Crystal, Symmetry, Method, Elastic shear modulus [GPa], E [GPa], Poisson ratio, Mass per unit volume [g/cm³], Bulk modulus [GPa], Universal anisotropy index A^U
ScMg2Ga, P4/mmm, r2SCAN meta-GGA, 32.7, 83.0, 0.27, 3.41, 59.5, 5.8